Computed values

DFT (r2SCAN) gives BaGe<sub>4</sub>O<sub>9</sub> (P321, No. 150) an electrons per atom (filled shells, O 2p) of 5.1 and a band centre from the valence band top (filled shells, O 2p) of -2.20 eV. DFT (r2SCAN) gives Ir<sub>4</sub>Zn<sub>2</sub>SnGe (P4/mmm, No. 123) an electrons per atom (filled shells, Sn 5p) of 2.9, a band centre from the Fermi level (filled shells, Sn 5p) of -5.09 eV, an electrons per atom (filled shells, Ge 4s) of 1.4, a band centre from the Fermi level (filled shells, Ge 4s) of -10.46 eV, an electrons per atom (filled shells, Ge 4p) of 2.9 and a band centre from the Fermi level (filled shells, Ge 4p) of -5.47 eV. DFT (r2SCAN) predicts that Nb<sub>6</sub>InSi (Pm-3, No. 200) has an electrons per atom (filled shells, Nb 4d) of 4.3, a band centre from the Fermi level (filled shells, Nb 4d) of -1.86 eV, an electrons per atom (filled shells, In 5s) of 1.0, a band centre from the Fermi level (filled shells, In 5s) of -6.67 eV, an electrons per atom (filled shells, In 5p) of 2.3 and a band centre from the Fermi level (filled shells, In 5p) of -2.63 eV. DFT (r2SCAN) gives Ni<sub>2</sub>Ir (C2/m, No. 12) an electrons per atom (filled shells, Ni 3d) of 8.7, a band centre from the Fermi level (filled shells, Ni 3d) of -2.26 eV, an electrons per atom (filled shells, Ir 5d) of 8.0 and a band centre from the Fermi level (filled shells, Ir 5d) of -3.69 eV. r²SCAN+rVV10 predicts that SnSO<sub>4</sub> (P-1, No. 2) has an electrons per atom (filled shells, O 2p) of 4.9 and a band centre from the valence band top (filled shells, O 2p) of -4.27 eV. r²SCAN+rVV10 predicts that Rb<sub>3</sub>HgGe<sub>2</sub>Br<sub>9</sub> (P-3m1, No. 164) has an electrons per atom (filled shells, Ge 4p) of 1.7, an electrons per atom (filled shells, Br 4p) of 5.5 and a band centre from the valence band top (filled shells, Br 4p) of -2.62 eV. r²SCAN+rVV10 predicts that Tl2InAt3 (Immm) has an electrons per atom (filled shells, Tl 6s) of 2.0, a band centre from the valence band top (filled shells, Tl 6s) of -5.02 eV, an electrons per atom (filled shells, Tl 6p) of 1.0, a band centre from the valence band top (filled shells, Tl 6p) of -3.51 eV, an electrons per atom (filled shells, In 5s) of 1.9 and a band centre from the valence band top (filled shells, In 5s) of -3.33 eV. DFT (r2SCAN) predicts that Tl2MnGaO6 (P1) has an electrons per atom (filled shells, Tl 6s) of 0.8, a band centre from the valence band top (filled shells, Tl 6s) of -6.52 eV, an electrons per atom (filled shells, Tl 6p) of 0.7, a band centre from the valence band top (filled shells, Tl 6p) of -4.26 eV, an electrons per atom (filled shells, Mn 3d) of 4.9 and a band centre from the valence band top (filled shells, Mn 3d) of -3.22 eV. r²SCAN+rVV10 predicts that Sr<sub>2</sub>Pd<sub>3</sub>PtBi<sub>4</sub> (P-4m2, No. 115) has an electrons per atom (filled shells, Pd 4d) of 9.4, a band centre from the Fermi level (filled shells, Pd 4d) of -3.09 eV, an electrons per atom (filled shells, Pt 5d) of 9.2, a band centre from the Fermi level (filled shells, Pt 5d) of -3.07 eV, an electrons per atom (filled shells, Bi 6s) of 1.8 and a band centre from the Fermi level (filled shells, Bi 6s) of -11.28 eV. r²SCAN+rVV10 predicts that Rb2AgGdCl6 (Fm-3m) has an electrons per atom (filled shells, Rb 4p) of 6.0, a band centre from the valence band top (filled shells, Rb 4p) of -10.12 eV, an electrons per atom (filled shells, Ag 4d) of 9.9, a band centre from the valence band top (filled shells, Ag 4d) of -1.62 eV, an electrons per atom (filled shells, Gd 5d) of 1.7 and an electrons per atom (filled shells, Gd 4f) of 7.1. DFT (r2SCAN) gives Ca<sub>2</sub>Au<sub>7</sub>Ga (P-4m2, No. 115) an electrons per atom (filled shells, Au 5d) of 9.8, a band centre from the Fermi level (filled shells, Au 5d) of -4.54 eV, an electrons per atom (filled shells, Ga 4s) of 1.5, a band centre from the Fermi level (filled shells, Ga 4s) of -6.06 eV, an electrons per atom (filled shells, Ga 4p) of 2.4 and a band centre from the Fermi level (filled shells, Ga 4p) of -3.59 eV. DFT (r2SCAN) gives Rb<sub>2</sub>YbNb<sub>2</sub>O<sub>7</sub> (I4/mmm, No. 139) an electrons per atom (filled shells, Rb 4p) of 5.9, a band centre from the Fermi level (filled shells, Rb 4p) of -12.13 eV, an electrons per atom (filled shells, Yb 5d) of 0.8, a band centre from the Fermi level (filled shells, Yb 5d) of -5.43 eV and a band centre from the Fermi level (filled shells, Yb 4f) of -0.62 eV. r²SCAN+rVV10 gives C<sub>27</sub>H<sub>33</sub>N<sub>3</sub>O<sub>5</sub> (P1, No. 1) an electrons per atom (filled shells, C 2p) of 2.7, a band centre from the valence band top (filled shells, C 2p) of -5.63 eV, an electrons per atom (filled shells, H 1s) of 0.6, a band centre from the valence band top (filled shells, H 1s) of -5.82 eV, an electrons per atom (filled shells, O 2p) of 4.6 and a band centre from the valence band top (filled shells, O 2p) of -4.42 eV. r²SCAN+rVV10 predicts that C<sub>6</sub>H<sub>10</sub>N<sub>2</sub>Na<sub>2</sub>O<sub>10</sub>S<sub>2</sub>Zn (P2<sub>1</sub>/c, No. 14) has an electrons per atom (filled shells, N 2p) of 4.1, a band centre from the valence band top (filled shells, N 2p) of -5.11 eV, an electrons per atom (filled shells, H 1s) of 0.6, a band centre from the valence band top (filled shells, H 1s) of -5.97 eV, an electrons per atom (filled shells, S 3p) of 1.4 and a band centre from the valence band top (filled shells, S 3p) of -6.92 eV. DFT (r2SCAN) gives ScCo4Ru (F-43m) an electrons per atom (filled shells, Sc 3d) of 2.0, a band centre from the Fermi level (filled shells, Sc 3d) of -2.44 eV, an electrons per atom (filled shells, Co 3d) of 7.7, a band centre from the Fermi level (filled shells, Co 3d) of -2.89 eV, an electrons per atom (filled shells, Ru 4d) of 7.4 and a band centre from the Fermi level (filled shells, Ru 4d) of -2.45 eV. DFT (r2SCAN) predicts that FeRh<sub>5</sub>Al<sub>4</sub> (P4/mmm, No. 123) has an electrons per atom (filled shells, Fe 3d) of 6.4, a band centre from the Fermi level (filled shells, Fe 3d) of -4.05 eV, an electrons per atom (filled shells, Rh 4d) of 8.5, a band centre from the Fermi level (filled shells, Rh 4d) of -3.47 eV, an electrons per atom (filled shells, Al 3p) of 2.1 and a band centre from the Fermi level (filled shells, Al 3p) of -4.75 eV. DFT (r2SCAN) predicts that YPd<sub>2</sub>GeSi (P4/nmm, No. 129) has an electrons per atom (filled shells, Ge 4p) of 2.8, a band centre from the Fermi level (filled shells, Ge 4p) of -3.68 eV, an electrons per atom (filled shells, Si 3p) of 2.9 and a band centre from the Fermi level (filled shells, Si 3p) of -3.50 eV. DFT (r2SCAN) predicts that La<sub>5</sub>Ge<sub>2</sub>Sb (I4/mcm, No. 140) has an electrons per atom (filled shells, La 5d) of 2.1, a band centre from the Fermi level (filled shells, La 5d) of -1.63 eV, an electrons per atom (filled shells, La 4f) of 0.1, a band centre from the Fermi level (filled shells, La 4f) of -1.25 eV, an electrons per atom (filled shells, Ge 4s) of 1.4 and a band centre from the Fermi level (filled shells, Ge 4s) of -7.86 eV. DFT (r2SCAN) predicts that LaPdGe<sub>3</sub> (I4mm, No. 107) has an electrons per atom (filled shells, Ge 4s) of 1.4, a band centre from the Fermi level (filled shells, Ge 4s) of -8.61 eV, an electrons per atom (filled shells, Ge 4p) of 2.6 and a band centre from the Fermi level (filled shells, Ge 4p) of -3.54 eV. DFT (r2SCAN) gives SrPt2As2 (P4/nmm) an electrons per atom (filled shells, Pt 5d) of 9.0, a band centre from the Fermi level (filled shells, Pt 5d) of -3.61 eV, an electrons per atom (filled shells, As 4s) of 1.7, a band centre from the Fermi level (filled shells, As 4s) of -11.61 eV, an electrons per atom (filled shells, As 4p) of 3.7 and a band centre from the Fermi level (filled shells, As 4p) of -4.23 eV. r²SCAN+rVV10 predicts that Sr<sub>2</sub>MnHfSe<sub>5</sub> (Cmc2<sub>1</sub>, No. 36) has an electrons per atom (filled shells, Mn 3d) of 5.4, a band centre from the valence band top (filled shells, Mn 3d) of -2.45 eV, an electrons per atom (filled shells, Hf 5d) of 2.6, an electrons per atom (filled shells, Se 4p) of 5.0 and a band centre from the valence band top (filled shells, Se 4p) of -2.30 eV. DFT (r2SCAN) predicts that Er(SeO<sub>3</sub>)Cl (Pnma, No. 62) has an electrons per atom (filled shells, O 2p) of 4.9 and a band centre from the valence band top (filled shells, O 2p) of -2.43 eV. r²SCAN+rVV10 predicts that InSbSe (Cm) has an electrons per atom (filled shells, In 5s) of 1.1, a band centre from the valence band top (filled shells, In 5s) of -5.61 eV, an electrons per atom (filled shells, In 5p) of 1.6, an electrons per atom (filled shells, Sb 5s) of 1.7, a band centre from the valence band top (filled shells, Sb 5s) of -8.90 eV and an electrons per atom (filled shells, Sb 5p) of 3.2. DFT (r2SCAN) predicts that Ba<sub>2</sub>Au<sub>7</sub>Sn (P-4m2, No. 115) has an electrons per atom (filled shells, Sn 5p) of 3.0 and a band centre from the Fermi level (filled shells, Sn 5p) of -3.06 eV. DFT (r2SCAN) predicts that AgAsF<sub>6</sub> (Fm-3m, No. 225) has an electrons per atom (filled shells, F 2p) of 5.6 and a band centre from the valence band top (filled shells, F 2p) of -4.28 eV. DFT (r2SCAN) predicts that Rb<sub>2</sub>Zn<sub>5</sub>As<sub>4</sub> (Cmcm, No. 63) has an electrons per atom (filled shells, Rb 4p) of 6.0, a band centre from the valence band top (filled shells, Rb 4p) of -11.86 eV, an electrons per atom (filled shells, Zn 3d) of 10, a band centre from the valence band top (filled shells, Zn 3d) of -7.25 eV, an electrons per atom (filled shells, As 4s) of 1.8 and a band centre from the valence band top (filled shells, As 4s) of -10.72 eV. DFT (r2SCAN) predicts that K<sub>3</sub>IO<sub>5</sub> (P4/nmm, No. 129) has an electrons per atom (filled shells, K 3p) of 6.0, a band centre from the valence band top (filled shells, K 3p) of -12.19 eV, an electrons per atom (filled shells, I 5p) of 1.5, a band centre from the valence band top (filled shells, I 5p) of -5.79 eV, an electrons per atom (filled shells, O 2p) of 5.0 and a band centre from the valence band top (filled shells, O 2p) of -2.28 eV. DFT (r2SCAN) predicts that Ti<sub>3</sub>Ga<sub>2</sub>O (P4<sub>1</sub>32, No. 213) has an electrons per atom (filled shells, Ti 3d) of 2.9, a band centre from the Fermi level (filled shells, Ti 3d) of -1.74 eV, an electrons per atom (filled shells, Ga 4s) of 1.0, a band centre from the Fermi level (filled shells, Ga 4s) of -7.68 eV, an electrons per atom (filled shells, Ga 4p) of 2.5 and a band centre from the Fermi level (filled shells, Ga 4p) of -3.57 eV. r²SCAN+U gives CeInCl<sub>4</sub> (C2/c, No. 15) an electrons per atom (filled shells, Cl 3p) of 5.4 and a band centre from the valence band top (filled shells, Cl 3p) of -2.89 eV. DFT (r2SCAN) gives Ti<sub>3</sub>WAl (C2/m, No. 12) an electrons per atom (filled shells, Ti 3d) of 2.9, a band centre from the Fermi level (filled shells, Ti 3d) of -1.39 eV, an electrons per atom (filled shells, W 5d) of 5.2, a band centre from the Fermi level (filled shells, W 5d) of -1.91 eV, an electrons per atom (filled shells, Al 3p) of 2.6 and a band centre from the Fermi level (filled shells, Al 3p) of -2.53 eV. DFT (r2SCAN) gives Ag3BiF8 (P2) an electrons per atom (filled shells, F 2p) of 5.6 and a band centre from the Fermi level (filled shells, F 2p) of -3.74 eV. r²SCAN+rVV10 predicts that Rb<sub>2</sub>S<sub>5</sub> (P2<sub>1</sub>2<sub>1</sub>2<sub>1</sub>, No. 19) has an electrons per atom (filled shells, Rb 4p) of 6.0, a band centre from the valence band top (filled shells, Rb 4p) of -10.58 eV, an electrons per atom (filled shells, S 3p) of 4.4 and a band centre from the valence band top (filled shells, S 3p) of -3.11 eV.